Calculated properties

tetragonal Ge2Ir2Sr in I4/mmm, tetragonal, hole transport; r2SCAN + SOC (remark: The undoped crystal's own electrons and holes change the coefficient by 10 μV/K or more up to 10²¹ per cm³ at 300 K, up to 10²¹ at 600 K and up to 10²¹ at 900 K, and the second set's often at heavier doping and lower temperature too. Those values, of which some even have their sign reversed, hang on the overlap, and on giving electrons and holes the same relaxation time. HSE06 gives these bands no gap); Seebeck coefficient at 900 K (doping 1e+18 per cm³): -2 μV/K; Seebeck coefficient at 900 K (doping 1e+19 per cm³): -2 μV/K; Seebeck coefficient at 900 K (doping 1e+20 per cm³): -2 μV/K; Seebeck coefficient at 900 K (doping 1e+21 per cm³): -2 μV/K
monoclinic Ag2Se3Si in Cc, monoclinic, electrons in the conduction band; r2SCAN + SOC; Seebeck coefficient at 900 K (doping 1e+18 per cm³): -451 μV/K; Seebeck coefficient at 900 K (doping 1e+19 per cm³): -258 μV/K; Seebeck coefficient at 900 K (doping 1e+20 per cm³): -104 μV/K
beta-Ag2Te in P2_1/c, monoclinic, electrons in the conduction band; r2SCAN + SOC (remark: The undoped crystal's own electrons and holes change the coefficient by 10 μV/K or more up to 10¹⁹ per cm³ at 300 K, up to 10¹⁹ at 600 K and up to 10²⁰ at 900 K, and the second set's often at heavier doping and lower temperature too. Those values, of which some even have their sign reversed, hang on the overlap, and on giving electrons and holes the same relaxation time. r2SCAN can close a real gap. HSE06 gives these bands a gap of 0.03 eV); Seebeck coefficient at 900 K (doping 1e+18 per cm³): -2 μV/K; Seebeck coefficient at 900 K (doping 1e+19 per cm³): -12 μV/K; Seebeck coefficient at 900 K (doping 1e+20 per cm³): -63 μV/K
monoclinic Au2K2P2Se6 in C2/m, monoclinic, hole transport; r2SCAN + SOC (remark: The undoped crystal's own electrons and holes change the coefficient by 10 μV/K or more up to 10¹⁸ per cm³ at 900 K, and the second set's often at heavier doping and lower temperature too. Those values hang on the gap, and on giving electrons and holes the same relaxation time. r2SCAN usually makes a gap too narrow. HSE06 gives these bands a gap of 1.74 eV); Seebeck coefficient at 900 K (doping 1e+18 per cm³): 682 μV/K; Seebeck coefficient at 900 K (doping 1e+19 per cm³): 503 μV/K; Seebeck coefficient at 900 K (doping 1e+20 per cm³): 306 μV/K; Seebeck coefficient at 900 K (doping 1e+21 per cm³): 118 μV/K
orthorhombic CdK2Sb2Sr in Pmc2_1, orthorhombic, hole transport; HSE06 + SOC; Seebeck coefficient at 900 K (doping 1e+18 per cm³): 379 μV/K; Seebeck coefficient at 900 K (doping 1e+19 per cm³): 391 μV/K; Seebeck coefficient at 900 K (doping 1e+20 per cm³): 209 μV/K; Seebeck coefficient at 900 K (doping 1e+21 per cm³): 66 μV/K
rhombohedral Al8C3N4 in R-3m, rhombohedral, electrons in the conduction band; r2SCAN + SOC (remark: The undoped crystal's own electrons and holes change the coefficient by 10 μV/K or more up to 10²¹ per cm³ at 300 K, up to 10²¹ at 600 K and up to 10²¹ at 900 K, and the second set's often at heavier doping and lower temperature too. Those values hang on the overlap, and on giving electrons and holes the same relaxation time. r2SCAN can close a real gap. HSE06 gives these bands no gap); Seebeck coefficient at 900 K (doping 1e+18 per cm³): -3 μV/K; Seebeck coefficient at 900 K (doping 1e+19 per cm³): -3 μV/K; Seebeck coefficient at 900 K (doping 1e+20 per cm³): -3 μV/K; Seebeck coefficient at 900 K (doping 1e+21 per cm³): -7 μV/K
monoclinic AgAlCdTe3 in Cm, monoclinic, hole transport; r2SCAN + SOC (remark: The undoped crystal's own electrons and holes change the coefficient by 10 μV/K or more up to 10¹⁸ per cm³ at 900 K, and the second set's often at heavier doping and lower temperature too. Those values hang on the gap, and on giving electrons and holes the same relaxation time. r2SCAN usually makes a gap too narrow. HSE06 gives these bands a gap of 1.22 eV); Seebeck coefficient at 900 K (doping 1e+18 per cm³): 560 μV/K; Seebeck coefficient at 900 K (doping 1e+19 per cm³): 435 μV/K; Seebeck coefficient at 900 K (doping 1e+20 per cm³): 241 μV/K; Seebeck coefficient at 900 K (doping 1e+21 per cm³): 72 μV/K
orthorhombic Cd2HgS2Se in Cmc2_1, orthorhombic, electrons in the conduction band; HSE06 + SOC; Seebeck coefficient at 900 K (doping 1e+18 per cm³): -375 μV/K; Seebeck coefficient at 900 K (doping 1e+19 per cm³): -190 μV/K; Seebeck coefficient at 900 K (doping 1e+20 per cm³): -66 μV/K
tetragonal B2Ir5Sc2Si in P4/mbm, tetragonal, electrons in the conduction band; r2SCAN + SOC (remark: The undoped crystal's own electrons and holes change the coefficient by 10 μV/K or more up to 10²¹ per cm³ at 300 K, up to 10²¹ at 600 K and up to 10²¹ at 900 K, and the second set's often at heavier doping and lower temperature too. Those values hang on the overlap, and on giving electrons and holes the same relaxation time. r2SCAN can close a real gap. HSE06 gives these bands no gap); Seebeck coefficient at 900 K (doping 1e+18 per cm³): -53 μV/K; Seebeck coefficient at 900 K (doping 1e+19 per cm³): -53 μV/K; Seebeck coefficient at 900 K (doping 1e+20 per cm³): -52 μV/K; Seebeck coefficient at 900 K (doping 1e+21 per cm³): -44 μV/K
CoSbS in Pbca, electrons; r2SCAN + SOC (remark: The undoped crystal's own electrons and holes change the coefficient by 10 μV/K or more up to 10¹⁸ per cm³ at 600 K and up to 10²⁰ at 900 K, and the second set's often at heavier doping and lower temperature too. Those values hang on the gap, and on giving electrons and holes the same relaxation time. r2SCAN usually makes a gap too narrow. HSE06 gives these bands a gap of 1.32 eV); Seebeck coefficient at 900 K (doping 1e+18 per cm³): -68 μV/K; Seebeck coefficient at 900 K (doping 1e+19 per cm³): -207 μV/K; Seebeck coefficient at 900 K (doping 1e+20 per cm³): -372 μV/K; Seebeck coefficient at 900 K (doping 1e+21 per cm³): -204 μV/K
monoclinic GaH2Na3O9P2 in C2/m, monoclinic, hole transport; r2SCAN + SOC (remark: The holes are so heavy that they may hop rather than move in bands, which the calculation assumes); Seebeck coefficient at 900 K (doping 1e+18 per cm³): 810 μV/K; Seebeck coefficient at 900 K (doping 1e+19 per cm³): 612 μV/K; Seebeck coefficient at 900 K (doping 1e+20 per cm³): 414 μV/K; Seebeck coefficient at 900 K (doping 1e+21 per cm³): 219 μV/K
monoclinic Cd3SeTe2 in Cc, monoclinic, hole transport; r2SCAN + SOC (remark: The undoped crystal's own electrons and holes change the coefficient by 10 μV/K or more up to 10¹⁸ per cm³ at 900 K, and the second set's often at heavier doping and lower temperature too. Those values hang on the gap, and on giving electrons and holes the same relaxation time. r2SCAN usually makes a gap too narrow. HSE06 gives these bands a gap of 1.23 eV); Seebeck coefficient at 900 K (doping 1e+18 per cm³): 592 μV/K; Seebeck coefficient at 900 K (doping 1e+19 per cm³): 445 μV/K; Seebeck coefficient at 900 K (doping 1e+20 per cm³): 254 μV/K; Seebeck coefficient at 900 K (doping 1e+21 per cm³): 96 μV/K
KSn2(PO4)3 in R-3, electrons; r2SCAN + SOC; Seebeck coefficient at 900 K (doping 1e+18 per cm³): -558 μV/K; Seebeck coefficient at 900 K (doping 1e+19 per cm³): -361 μV/K; Seebeck coefficient at 900 K (doping 1e+20 per cm³): -175 μV/K
monoclinic BCuS2 in P2_1, monoclinic, electrons in the conduction band; r2SCAN + SOC (remark: The undoped crystal's own electrons and holes change the coefficient by 10 μV/K or more up to 10¹⁸ per cm³ at 900 K, and the second set's often at heavier doping and lower temperature too. Those values hang on the gap, and on giving electrons and holes the same relaxation time. r2SCAN usually makes a gap too narrow. HSE06 gives these bands a gap of 1.96 eV); Seebeck coefficient at 900 K (doping 1e+18 per cm³): -625 μV/K; Seebeck coefficient at 900 K (doping 1e+19 per cm³): -528 μV/K; Seebeck coefficient at 900 K (doping 1e+20 per cm³): -332 μV/K; Seebeck coefficient at 900 K (doping 1e+21 per cm³): -142 μV/K
GaTiSbO6 in P42nm, electrons; HSE06 + SOC; Seebeck coefficient at 900 K (doping 1e+18 per cm³): -674 μV/K; Seebeck coefficient at 900 K (doping 1e+19 per cm³): -477 μV/K; Seebeck coefficient at 900 K (doping 1e+20 per cm³): -284 μV/K; Seebeck coefficient at 900 K (doping 1e+21 per cm³): -127 μV/K
orthorhombic CuSSrTe2Y in Cmcm, orthorhombic, electrons in the conduction band; r2SCAN + SOC (remark: The undoped crystal's own electrons and holes change the coefficient by 10 μV/K or more up to 10¹⁸ per cm³ at 900 K, and the second set's often at heavier doping and lower temperature too. Those values hang on the gap, and on giving electrons and holes the same relaxation time. r2SCAN usually makes a gap too narrow. HSE06 gives these bands a gap of 1.04 eV); Seebeck coefficient at 900 K (doping 1e+18 per cm³): -309 μV/K; Seebeck coefficient at 900 K (doping 1e+19 per cm³): -349 μV/K; Seebeck coefficient at 900 K (doping 1e+20 per cm³): -171 μV/K
tetragonal H2Na2Pd in I4/mmm, tetragonal, hole transport; HSE06 + SOC; Seebeck coefficient at 900 K (doping 1e+18 per cm³): -59 μV/K; Seebeck coefficient at 900 K (doping 1e+19 per cm³): -59 μV/K; Seebeck coefficient at 900 K (doping 1e+20 per cm³): -50 μV/K; Seebeck coefficient at 900 K (doping 1e+21 per cm³): 34 μV/K
2H-SZn, electrons in the conduction band; HSE06 + SOC; Seebeck coefficient at 900 K (doping 1e+20 per cm³): -89 μV/K
rhombohedral BaF6Ti in R-3m, rhombohedral, hole transport; r2SCAN + SOC; Seebeck coefficient at 900 K (doping 1e+18 per cm³): 800 μV/K; Seebeck coefficient at 900 K (doping 1e+19 per cm³): 602 μV/K; Seebeck coefficient at 900 K (doping 1e+20 per cm³): 404 μV/K; Seebeck coefficient at 900 K (doping 1e+21 per cm³): 210 μV/K
rhombohedral C in R-3m, rhombohedral, hole transport; HSE06 + SOC; Seebeck coefficient at 900 K (doping 1e+18 per cm³): -2 μV/K; Seebeck coefficient at 900 K (doping 1e+19 per cm³): 3 μV/K; Seebeck coefficient at 900 K (doping 1e+20 per cm³): 45 μV/K
Sn2TeSe6 in C2/m, electrons; HSE06 + SOC; Seebeck coefficient at 900 K (doping 1e+18 per cm³): -148 μV/K; Seebeck coefficient at 900 K (doping 1e+19 per cm³): -368 μV/K; Seebeck coefficient at 900 K (doping 1e+20 per cm³): -244 μV/K; Seebeck coefficient at 900 K (doping 1e+21 per cm³): -85 μV/K
trigonal Ba3O9Sn2Ti in P-3m1, trigonal, electrons in the conduction band; r2SCAN + SOC; Seebeck coefficient at 900 K (doping 1e+18 per cm³): -786 μV/K; Seebeck coefficient at 900 K (doping 1e+19 per cm³): -588 μV/K; Seebeck coefficient at 900 K (doping 1e+20 per cm³): -394 μV/K; Seebeck coefficient at 900 K (doping 1e+21 per cm³): -222 μV/K